Calculated properties

Crystal	Symmetry	Functional	Remark	E$_{form}$ [eV/atom]	measured
Mg2Si	Fm-3m	BLYP	-	-0.24	formation enthalpy = -63.59 kJ/mol, or -0.2197 eV/atom (cubic)
avogadrite (KBF4)	Pnma	r²SCAN	-	-3.25	formation enthalpy = -1887 kJ/mol, or -3.26 eV/atom (single crystal, 298 K, reaction calorimetry)
Cs$_{2}$YbP$_{2}$O$_{7}$	Cm	r²SCAN	-	-2.66	-
Eu$_{3}$U$_{2}$O$_{10}$	C2/m	r²SCAN	-	-3.44	-
CdZnIn$_{4}$O$_{8}$	F$\bar{4}$3m	rSCAN	doubtful: it includes the strain energy of another functional's geometry	-1.75	-
NaPuVBr$_{6}$	P$\bar{3}$1c	r2SCAN+U+rVV10	-	-1.63	-
SrCaRh$_{2}$Zn	Imm2	GGA-PBEsol	-	-0.35	-
Mg$_{3}$RuO$_{5}$	C2/m	r²SCAN	-	-2.30	-
Sn$_{5}$Sb$_{4}$Te	Immm	r2SCAN+rVV10	-	-0.05	-
Ti$_{2}$Pt$_{2}$GeSi	R3m	SevenNet-l3i5 (machine-learned potential)	-	-0.93	-
Sn$_{2}$BiNbO$_{6}$	R3	r2SCAN+rVV10	-	-1.81	-
YBi$_{2}$O$_{4}$F	P4/mmm	r²SCAN	-	-2.35	-
CaAuLiGe$_{2}$	I$\bar{4}$m2	GGA-PBEsol	-	-0.57	-
Fe$_{2}$Pd$_{5}$Zn	Pbam	r²SCAN	-	-0.27	-
NaGeSb	P63mc	r2SCAN+SOC	-	-0.25	-
ScC	Pmmn	GGA-PBEsol	-	-0.53	-
Th$_{3}$P$_{4}$	I$\bar{4}$3d	r²SCAN	-	-1.63	formation enthalpy = -1.6882 eV/atom (298 K)
YScZn6	P4/mmm	GGA-PBEsol	-	-0.22	-
Ca6As2ON	P4/mmm	r²SCAN	-	-1.55	-
C$_{15}$H$_{12}$BrNO	P2$_{1}$	r2SCAN+rVV10	-	-0.06	-
Fe$_{7}$Ga	I4/mmm	GGA-PBEsol	-	-0.06	-
AuAg$_{2}$S$_{2}$	I4/mmm	vdW-DF-C09	doubtful: it includes the strain energy of another functional's geometry	-0.05	-
Zn$_{2}$SnSe$_{4}$	P$\bar{4}$2m	OFR2	-	-0.57	-
Eu$_{2}$CdP$_{2}$	Cmc2$_{1}$	r2SCAN+rVV10	-	-1.13	-
Ni$_{5}$Cu$_{4}$In$_{2}$Sb	P3m1	MACE-MPA-0 (machine-learned potential)	-	0.04	-
YZr$_{2}$Te$_{3}$	P$\bar{6}$m2	r2SCAN+rVV10	-	-1.21	-
Ag$_{2}$InGaS$_{4}$	I$\bar{4}$	GGA-PBEsol	-	-0.49	-
zinc-blende CdSe	F-43m	GGA-PBEsol	-	-0.57	CdSe (P63mc): formation enthalpy = -144.8 kJ/mol, or -0.7504 eV/atom
MAX-phase V$_{2}$CGa	-	GGA-PBEsol	-	-0.60	-
LaOsH$_{6}$	R$\bar{3}$m	HSE	doubtful: it includes the strain energy of another functional's geometry	-0.33	-
Sc$_{5}$Zn$_{2}$Sb	I4/mcm	r²SCAN	-	-0.54	-
Y$_{4}$PdAl	C2/c	r²SCAN	-	-0.39	-